First-principles data

## monoclinic PuAg2LiO4 (P2/m)
r²SCAN+U results
avg. Bader vol. (Li): 3.2 Å^3
avg. Bader vol. (Ag): 20.9 Å^3
avg. Bader vol. (Pu): 15.0 Å^3
avg. Bader vol. (O): 13.8 Å^3

## rhombohedral RhPtO2 (R-3m)
DFT-r2SCAN results
remark: metallic, and in good metals electrons carry most of the heat
Pugh's ratio B/G: 3.19
vl: 5.27 km s⁻¹
transverse acoustic velocity: 2.48 km s⁻¹
vm: 2.79 km s⁻¹
Debye characteristic temperature: 364 K
κL,min: 1.1 W m-1 K-1